Simulation summary

crystal	space group	theory	remark	result
tetragonal Cm2Sb	I4/mmm, No. 139	r²SCAN+rVV10	-	states at the Fermi level per eV per atom of its element (Cm 6d) 0.66; states at the Fermi level per eV per atom of its element (Cm 5f) 0.095; states at the Fermi level per eV per atom of its element (Sb 5s) 0.016; states at the Fermi level per eV per atom of its element (Sb 5p) 0.11
Au(100) [Fm-3m]/K2PtS2(011) [Immm], coincidence cell 2	-	r²SCAN+rVV10 with HSE06 band edges	this method failed a lab check: a barrier's change between two metals on one substrate	electron barrier 1.20 eV; hole barrier 1.20 eV
WRh4Zn3	P4/mmm	r²SCAN	-	colour CIELAB (L*) 79; colour CIELAB (a*) -1; colour CIELAB (b*) -2; colour CIELAB (C*) 2
Rb3Li2VF9	C2/m	r²SCAN+U	-	hole mass (along a) 36 m_e